DFT results

According to HSE06 hybrid DFT, Fe on the Si site in Si0.4N0.4O0.2 glass (mean of the individual site values) (remark: this method failed its lab check in oxides; a learned potential made the glass) has a charge-state transition level (-/0) referenced to the VBM of 0.92 eV, a charge-state transition level (-/0) under the CBM of 3.77 eV, a charge-state transition level (2-/-) referenced to the VBM of 3.22 eV and a charge-state transition level (2-/-) under the CBM of 1.46 eV.

According to HSE06 hybrid DFT, Gd on the Al site in O0.6Al0.4 glass (mean of the individual site values) (remark: this method failed its lab check; a learned potential made the glass; the carrier often lies away from the defect; often metastable) has a charge-state transition level (-/0) referenced to the VBM of 5.47 eV and a charge-state transition level (-/0) under the CBM of -0.01 eV.

At the DD-RSH-CAM level, P vacancy in GaAlP2 (P-4m2) (remark: further charges may be stable) shows a charge-state transition level (+/3+) referenced to the VBM of 0.32 eV, a charge-state transition level (+/3+) under the CBM of 2.07 eV, a charge-state transition level (-/+) referenced to the VBM of 1.59 eV and a charge-state transition level (-/+) under the CBM of 0.81 eV.

At the r²SCAN with HSE06 band edges level, a H interstitial in NaVO2F2 (P2_1) (remark: further charges may be stable) shows a charge-state transition level (0/+) referenced to the VBM of 2.61 eV and a charge-state transition level (0/+) under the CBM of 1.25 eV.